Calculated properties

DFT (r2SCAN) run on copper(II) hexafluorozirconate (I4/mmm) finished: total magnetic moment per atom = 0.12 μ_B/atom
DFT (r2SCAN) run on RhCaSb (Pnma) finished: density = 6.76 g/cm3, formation energy ΔEcp relative to the most competing phases = 14 meV/atom, cohesive energy of the solid = 4.25 eV/atom, total density of states (TDOS) at EF = 0.57 per eV per atom